{"compound": "ordered GeSe₀.₇₅S₀.₂₅", "space_group": "P1̄", "system": "Hf substituting for Ge (Hf_Ge), 2i position, fractional coordinates 0.24, 0.62, 0.62", "method": "r2SCAN+rVV10 with HSE06 band edges", "remark": "further charges may be stable", "unpaired electrons (charge +2)": 0.00, "unpaired electrons (charge +1)": 1}
{"compound": "VCrLi₂O₄", "space_group": "C2/m", "system": "at a temperature of 300 K", "method": "r2SCAN+U", "median speed (heat carriers along the best direction) [km/s]": 3.5, "median lifetime (heat carriers along the best direction) [ps]": 2.9}